With PBEsol, we obtain for InTiO3 [Pm-3m] a conventional cell volume (5 atoms) of 57.95 Å³. With r2SCAN, we obtain for PrHF2 [I4/mmm, no. 139] a unit cell volume of 93.36 Å³, a number of formula units Z of 2 and a volume per atom of 11.67 Å³.